Calculated properties

| Compound | Symmetry | Functional | Result |
|---|---|---|---|
| tetragonal Cu₃YBa₂O₈ | #123 | SevenNet-l3i5 (machine-learned potential) | conventional cell volume (14 atoms) 179.2 Å³; volume per atom 12.80 Å³ |
| orthorhombic Mg₂Ba₂SiGe | #26 | GGA-PBEsol | conventional cell volume (12 atoms) 326.4 Å³ |
| tetragonal IrBa₂O₄ | #139 | PET-OMat-S (machine-learned potential) | conventional cell volume 222.8 Å³; number of formula units Z 2 |
| L12 MgPt₃ | - | MACE-MPA-0 (machine-learned potential) | conventional cell volume (Z = 1) 61.94 Å³ |
| rock-salt ZrB | Fm-3m | r²SCAN | conventional cell volume (Z = 4) 118.6 Å³ |
| Cd3Zn2TeSe4 | Cm | GGA-PBEsol | conventional cell volume 533.3 Å³; number of formula units Z 2; volume per atom 26.67 Å³ |
| tetragonal LaHO (lanthanum oxyhydride) | #129 | r²SCAN | conventional cell volume 372.5 Å³; number of formula units Z 8 |
| TlOCl | Pmmn | HSE06+D3 | conventional cell volume 121.6 Å³; number of formula units Z 2 |
| tetragonal SrRbSb | #129 | HSE | conventional cell volume (6 atoms) 277.1 Å³ |
| Ce3EuErN5 | C2/m | r²SCAN | conventional cell volume 634.8 Å³; number of formula units Z 4; volume per atom 15.87 Å³ |
| tetragonal CeAsSb | #129 | r²SCAN | conventional cell volume (Z = 2) 153.8 Å³ |
| orthorhombic HfGe₃O₈ | #71 | SevenNet-l3i5 (machine-learned potential) | conventional cell volume (24 atoms) 252.8 Å³ |
| Sn4SSe3 | P4/mmm | GGA-PBE | conventional cell volume 219.0 Å³; number of atoms in the cell 8 |
| rhombohedral Cu₃K₃As₂ | #166 | HSE | conventional cell volume (hexagonal axes) 608.4 Å³; number of atoms in the cell 24; volume per atom 25.35 Å³ |
| orthorhombic HgEr₄S₂ | #63 | r²SCAN | conventional cell volume 660.5 Å³; number of atoms in the cell 28 |
| SrPdTe | I41md | r²SCAN | conventional cell volume 326.8 Å³; number of formula units Z 4 |